First-principles data

AuBr2CsI (Fmmm) | GGA-PBE | cell volume (40 atoms): 1595 Å³
MnTi2V3 (R-3m) | r²SCAN | unit cell volume (hexagonal axes): 254.7 Å³ | number of formula units Z: 3
Au2CuZn (P4mm) | PET-OMat-S (machine-learned potential) | cell volume V: 62.29 Å³ | number of atoms in the cell: 4
Na3CuC4 (R32) | r²SCAN | conventional cell volume (hexagonal axes): 412.8 Å³ | number of formula units Z: 3
CsFr2H3 (I4/mmm) | GGA-PBEsol | cell volume: 379.4 Å³ | number of formula units Z: 2
Li4O4Si (Cmcm) | r²SCAN | unit cell volume: 321.1 Å³ | number of formula units Z: 4
C4VW3 (Pmm2) | PET-OMat-S (machine-learned potential) | cell volume V: 82.04 Å³ | number of formula units Z: 1 | volume per atom: 10.25 Å³
Ca3NaO9Ta2 (P-3m1) | HSE06 | cell volume V: 197.3 Å³ | number of formula units Z: 1 | volume per atom: 13.16 Å³
Cu6Ga2N (Fm-3m) | r²SCAN | unit cell volume (Z = 4): 434.2 Å³
NbO6SbSr (P312) | WC | unit-cell volume (Z = 1): 129.7 Å³
PSe4Y (P-1) | r2SCAN+D3(BJ) | conventional cell volume (Z = 2): 323.0 Å³ | volume per atom: 26.92 Å³
As2NbO10Ta (P4mm) | SevenNet-0 (machine-learned potential) | unit cell volume: 189.1 Å³ | number of formula units Z: 1
Mn4Al11 (P-1) | r²SCAN | unit cell volume: 213.0 Å³ | number of atoms in the cell: 15
CdKSb (P4/nmm) | SevenNet-l3i5 (machine-learned potential) | unit-cell volume: 199.3 Å³ | number of atoms in the cell: 6
Ag2NiSi (P63/mmc) | GGA-PBEsol | unit cell volume: 118.6 Å³ | number of formula units Z: 2
rock-salt CaS | PBE+D3 | unit cell volume: 178.9 Å³ | number of atoms in the cell: 8
BeMgN4SiZr (Pc) | r²SCAN | unit cell volume (16 atoms): 174.6 Å³
LiMnO5V (P-1) | r2SCAN+U | conventional cell volume: 193.0 Å³ | number of atoms in the cell: 16
F8PdZr (P-1) | r2SCAN+rVV10 | cell volume: 1010 Å³ | number of atoms in the cell: 80
ordered LiGeAs0.75P0.25 (R3m) | HSE06 | unit cell volume (hexagonal axes, 36 atoms): 716.5 Å³ | volume per atom: 19.90 Å³
Ga8Rh3Y3 (Immm) | r²SCAN | volume of the unit cell (28 atoms): 499.0 Å³ | volume per atom: 17.82 Å³
ordered Zr0.5Ti0.5GeTe (P4mm) | HSE06 | unit-cell volume (6 atoms): 121.5 Å³
IrLiSnZr (F-43m) | PET-OMat-S (machine-learned potential) | volume of the conventional unit cell (Z = 4): 273.1 Å³
TiO2 (P6422) | GFN1-xTB (tight binding) | unit cell volume (9 atoms): 153.2 Å³